FeNbF6 (space group Fm-3m), collinear AFM, moments changing sign from one (311) plane to the next | MS0 (remark: doubtful: it includes the strain energy of another functional's geometry) | energy relative to the ferromagnetic start 256.2 meV per Fe atom